Simulation summary

AsN$_{3}$Th$_{3}$ (R$\bar{3}$), N-site C by r2SCAN+rVV10, against HSE06's band edges → classical carrier capture barrier ΔE$_{b}$ 0.14 eV, E$_{peak}$ of the acceptor emission 0.35 eV